{"formula": "Tl₂CrSnF₆", "sg": "Pmmn", "xc": "r2SCAN+U", "mean Bader basin volume (Tl) [Å³]": 31.4, "mean Bader basin volume (Cr) [Å³]": 10.5, "mean Bader basin volume (Sn) [Å³]": 23.4, "mean Bader basin volume (F) [Å³]": 14.9}
{"formula": "calcium tetrahydroxyborate", "sg": "P1̄", "xc": "r2SCAN+rVV10", "mean Bader basin volume (Ca) [Å³]": 11.6, "mean Bader basin volume (H) [Å³]": 1.7, "mean Bader basin volume (B) [Å³]": 1.2, "mean Bader basin volume (O) [Å³]": 14.3}
{"formula": "ZrRhCuSn", "sg": "F4̄3m", "xc": "r2SCAN meta-GGA", "mean Bader basin volume (Zr) [Å³]": 13.6, "mean Bader basin volume (Rh) [Å³]": 20.2, "mean Bader basin volume (Cu) [Å³]": 14.0, "mean Bader basin volume (Sn) [Å³]": 19.2}
{"formula": "BaV13O18", "sg": "P-1", "xc": "r2SCAN+U", "mean Bader basin volume (Ba) [Å³]": 23.7, "mean Bader basin volume (V) [Å³]": 8.3, "mean Bader basin volume (O) [Å³]": 11.8}
{"formula": "Al₂(B₃O₇)(OH)", "sg": "Pnma", "xc": "r2SCAN meta-GGA", "mean Bader basin volume (Al) [Å³]": 3.4, "mean Bader basin volume (H) [Å³]": 2.0, "mean Bader basin volume (B) [Å³]": 1.7, "mean Bader basin volume (O) [Å³]": 17.1}
{"formula": "VTe₄", "sg": "P4/nbm", "xc": "r2SCAN+rVV10", "mean Bader basin volume (V) [Å³]": 11.8, "mean Bader basin volume (Te) [Å³]": 32.5}
{"formula": "Rb₂Pd₃PtO₆", "sg": "R3̄m", "xc": "r2SCAN meta-GGA", "mean Bader basin volume (Rb) [Å³]": 25.3, "mean Bader basin volume (Pd) [Å³]": 19.5, "mean Bader basin volume (Pt) [Å³]": 12.9, "mean Bader basin volume (O) [Å³]": 12.5}
{"formula": "Ba₃CrO₅", "sg": "I4/mcm", "xc": "r2SCAN+U", "mean Bader basin volume (Ba) [Å³]": 23.4, "mean Bader basin volume (Cr) [Å³]": 8.2, "mean Bader basin volume (O) [Å³]": 15.5}
{"formula": "La₂Au", "sg": "Pnma", "xc": "r2SCAN meta-GGA", "mean Bader basin volume (La) [Å³]": 27.0, "mean Bader basin volume (Au) [Å³]": 37.9}
{"formula": "Au₈GaAl₂", "sg": "C2/m", "xc": "r2SCAN meta-GGA", "mean Bader basin volume (Au) [Å³]": 20.6, "mean Bader basin volume (Ga) [Å³]": 13.1, "mean Bader basin volume (Al) [Å³]": 6.2}
{"formula": "EuMgNi₂Ge₂", "sg": "P3̄m1", "xc": "r2SCAN meta-GGA", "mean Bader basin volume (Eu) [Å³]": 20.4, "mean Bader basin volume (Mg) [Å³]": 5.2, "mean Bader basin volume (Ni) [Å³]": 16.7, "mean Bader basin volume (Ge) [Å³]": 22.7}
{"formula": "Mo₂IrPt", "sg": "Pmmm", "xc": "r2SCAN meta-GGA", "mean Bader basin volume (Mo) [Å³]": 12.9, "mean Bader basin volume (Ir) [Å³]": 16.7, "mean Bader basin volume (Pt) [Å³]": 17.4}